Bi2 Ge3 Te6 (space group R3m, No. 160), holes; r2SCAN with spin–orbit coupling (remark: The undoped crystal's own electrons and holes change the coefficient by 10 μV/K or more up to 10²⁰ per cm³ at 300 K, up to 10²⁰ at 600 K and up to 10²⁰ at 900 K, and the second set's often at heavier doping and lower temperature too. Those values, of which some even have their sign reversed, hang on the overlap, and on giving electrons and holes the same relaxation time. r2SCAN can close a real gap. HSE06 gives these bands no gap); Seebeck coefficient α for a doping density of 1e+20/cm³ at 300 K: 51 uV/K
Ba1 C1 F1 (space group C2/m, No. 12); r²SCAN; splitting of the top two valence bands: 0.71 eV
Cu2FeCl6 (space group Ima2); r2SCAN+U+rVV10; mean atomic volume: 24 Å³/atom
Hf1 Mg1 Pt1 (space group Pnma, No. 62); r²SCAN; average Bader charge of Mg: 1.53 e; average Bader charge of Hf: 1.54 e; average Bader charge of Pt: -3.07 e
Cu6 Ni1 Zn5 (space group Immm, No. 71); r²SCAN; mean atoms-in-molecules (AIM) basin volume for Ni: 12.1 Å³; mean atoms-in-molecules (AIM) basin volume for Cu: 12.3 Å³; mean atoms-in-molecules (AIM) basin volume for Zn: 12.0 Å³
Ag1 Al3 Ca2 Zn4 (space group P-4m2, No. 115); r²SCAN; reflectivity (450 nm): 54 %; reflectivity (550 nm): 54 %; reflectivity (633 nm): 69 %; reflectivity (650 nm): 70 %
Au1 Bi1 K1 Na1 (space group P21/m, No. 11); r2SCAN+rVV10; energy above hull (E_hull): 0.0 meV per atom; cohesion energy: 2.56 eV/atom; D_calc: 6.53 g/cc; E_form (SOC): -0.431 eV/atom
Ba3 Bi1 O6 (space group R-3, No. 148); r²SCAN; normalized volume derivative of the magnetic moment, (V/M)(dM/dV): 0.23; bulk modulus (K): 69.8 GPa
O1 V1 Zr3 (space group Cmcm, No. 63), in the ferromagnetic phase; N12; magnetic moment: 0.3 Bohr magnetons per atom
Lu2 Mg1 Se4 (space group Fd-3m, No. 227); r2SCAN+rVV10; rms atomic displacement of lutetium per Cartesian direction at 0 K: 0.036 angstrom; rms atomic displacement of magnesium per Cartesian direction at 0 K: 0.059 angstrom; rms atomic displacement of selenium per Cartesian direction at 0 K: 0.043 angstrom
D019 MoCo3 (space group P63/mmc); r²SCAN; largest magnetic moment from the spin density integrated over an atomic sphere: 1.27 Bohr magnetons; altermagnetic stabilisation energy, min E_other − min EAM: -64 meV per magnetic atom
RbK2LuV2O8 (space group P-3m1); r²SCAN; energy above hull (E_hull): 0.0 meV per atom; cohesion energy: 5.58 eV/atom; D_calc: 4.15 g/cc
Ag1 Cl2 I1 (space group C2/m, No. 12); HSE06; calculated minimum direct band gap: 1.69 eV; calculated energy gap including spin-orbit interaction: 1.67 eV; calculated minimum vertical band gap in the presence of SOC: 1.68 eV
As1 Si1 Te2 Zr2 (space group P-4m2, No. 115); HSE06+D3(BJ); lowest zone-center optical phonon frequency (negative if imaginary): 80.73 cm⁻¹
Cr2 Cs3 Na1 O8 (space group P-3m1, No. 164); r²SCAN; m*_DOS (electrons): 11 m₀; CB effective density of states at 300 K: 9.5e+20 cm^-3; energy difference between the first and second conduction bands: 0.01 eV; effective hole mass: 5.8 m₀; DOS effective mass m*_DOS (holes): 8.1 m₀; VB effective density of states at 300 K: 5.8e+20 cm^-3
Cu1 Li1 Ti4 (space group Cmmm, No. 65); r²SCAN (remark: without LO-TO splitting); top zone-centre optical mode: 467 cm⁻¹